Computed values

At the HSE06+BSE level, LaSbO4 (lanthanum orthoantimonate) (No. 88) shows a refractive index at 589 nm including excitonic effects of 2.087. Measurements on ZnSiO3 (amorphous) find a refractive index of 1.65 (at 589 nm). According to HSE06+BSE, zinc metasilicate ilmenite has a refractive index at 589 nm including excitonic effects of 1.927. At the HSE06+BSE level, CaO4Y2 (No. 63) shows a refractive index at 589 nm including excitonic effects of 2.056. At the G0W0+BSE level, KLaO2 (No. 194) (lattice parameters set to KYO2 values) shows a refractive index at 589 nm including excitonic effects of 2.033. Experimentally, MgO (Fm-3m) has a refractive index of 1.736 (fcc, at 589 nm). At the G0W0+BSE level, MgO (magnesia) shows a refractive index at 589 nm including excitonic effects of 1.749. According to HSE06+BSE, BeTe2Zn (No. 115) (uniaxial ε_[001] = +1.5%, ε_⊥ = 0) has a refractive index at 589 nm including excitonic effects of 3.174. According to HSE06+BSE, AgH6MgRh (No. 216) has a refractive index at 589 nm including excitonic effects of 2.560. At the HSE06+BSE level, tetragonal O3SnTi (No. 99) shows a refractive index at 589 nm including excitonic effects of 2.707.